Computed values

r²SCAN predicts that HfTiMn (space group Imma) has a mean Hf Bader volume of 18.6 Å³, a mean Ti Bader volume of 14.2 Å³ and a mean Mn Bader volume of 20.1 Å³.
r²SCAN gives HfVB4 (space group P6/mmm) a mean Hf Bader volume of 11.2 Å³, a mean V Bader volume of 8.2 Å³ and a mean B Bader volume of 8.4 Å³.
r²SCAN+rVV10 gives La3AuSiSe7 (space group P63) a mean La Bader volume of 21.6 Å³, a mean Au Bader volume of 21.7 Å³, a mean Si Bader volume of 7.9 Å³ and a mean Se Bader volume of 30.5 Å³.
r²SCAN+rVV10 predicts that C14H17ClN2O3 (space group P-1) has a mean C Bader volume of 8.9 Å³, a mean H Bader volume of 6.3 Å³, a mean O Bader volume of 16.3 Å³, a mean N Bader volume of 11.3 Å³ and a mean Cl Bader volume of 29.0 Å³.
r²SCAN predicts that Rh2NiGe (space group Fmmm) has a mean Rh Bader volume of 14.8 Å³, a mean Ni Bader volume of 10.4 Å³ and a mean Ge Bader volume of 11.9 Å³.
r²SCAN gives Sr12RhAu6 (space group R-3) a mean Sr Bader volume of 26.1 Å³, a mean Rh Bader volume of 54.7 Å³ and a mean Au Bader volume of 57.0 Å³.
r²SCAN predicts that Y4Ta2Si3C3 (space group C2/c) has a mean Y Bader volume of 15.0 Å³, a mean Ta Bader volume of 14.2 Å³, a mean Si Bader volume of 24.9 Å³ and a mean C Bader volume of 15.7 Å³.
r²SCAN+U+rVV10 predicts that MnMoTeO6 (space group P21212) has a mean Mn Bader volume of 10.0 Å³, a mean Mo Bader volume of 10.1 Å³, a mean Te Bader volume of 15.4 Å³ and a mean O Bader volume of 14.0 Å³.
r²SCAN+rVV10 predicts that Th4Si2AsSe (space group I4/mmm) has a mean Th Bader volume of 24.2 Å³, a mean Si Bader volume of 30.5 Å³, a mean As Bader volume of 29.8 Å³ and a mean Se Bader volume of 28.4 Å³.
r²SCAN+U predicts that Na2PbNpBr8 (space group P2/m) has a mean Na Bader volume of 10.2 Å³, a mean Pb Bader volume of 26.1 Å³, a mean Np Bader volume of 19.7 Å³ and a mean Br Bader volume of 42.7 Å³.
r²SCAN+rVV10 predicts that AgTeI3 (space group P1) has a mean Ag Bader volume of 22.6 Å³, a mean Te Bader volume of 31.8 Å³ and a mean I Bader volume of 44.1 Å³.
r²SCAN predicts that Y2Cu3AgGa4 (space group P-4m2) has a mean Y Bader volume of 16.2 Å³, a mean Cu Bader volume of 16.8 Å³, a mean Ag Bader volume of 20.5 Å³ and a mean Ga Bader volume of 17.8 Å³.